Calculated properties

Mn4 Sb1 Te4 (I-4, no. 82), wavelength: 633, thickness: 10; DFT (r2SCAN); mean absorption of a small sphere in water from 400 to 700 nm 11.9 μm² per μm³; mean absorption of a small sphere in water from 700 to 1350 nm 21.9 μm² per μm³; mean ε2 of the transitions between bands from 800 to 2500 nm 20.0